Formula  Symmetry  Case  Functional  Electronic heat capacity coefficient γ [mJ/(mol K²)]  observed
CsCl-type cobalt monosilicide (CoSi)  -  -  PBEsol+DMFT  6.614  CoSi (B20, P213): Sommerfeld coefficient 1.1 mJ/(mol K²)
tetragonal PtPd3Ni4  I4/mmm  biaxially strained by +1.5% in the (001) plane  PBEsol+DMFT  88.88  -